| Crystal | Space group | Case | Method | Remark | Calculated E_g [eV] |
|---|---|---|---|---|---|
| Zn₄Be₃S₅Se₂ | R3m, rhombohedral | +4.5% shear strain between [1-100] and [0001] | HSE | - | 3.8 |
| ReP₃ | Pnma, orthorhombic | - | HSE | - | 0.6 |
| C18H15ClF3NO | P1 | - | DFT-LDA | - | 3.4 |
| Be₃ZnTe₄ | Pmn2₁, orthorhombic | - | HSE06+D3 | - | 2.5 |
| PdCs₂S₂ | Cmc2₁, orthorhombic | -3.6% biaxial strain in the (100) plane | r²SCAN | - | 1.3 |
| Sr6As3N | P21/c | - | HSE | - | 1.3 |
| scheelite WSrO₄ | I4₁/a, tetragonal | on the r2SCAN structure | PBE0 | - | 6.8 |
| RaAu2I6 | I4/mmm | - | HSEsol | - | 0.0 |
| PbHgSe2 | R-3m | - | HSE | doubtful | 0.2 |
| SrCaZnSbAs | Cmc21 | - | r2SCAN+rVV10 | - | 0.7 |
| AlCuBaF₆ | P312, trigonal | at 1.5 GPa | evGW0@r2SCAN | - | 5.1 |
| ordered In₀.₅Al₀.₅Sb | P4̄m2, tetragonal | - | GGA-PBEsol | - | 0.5 |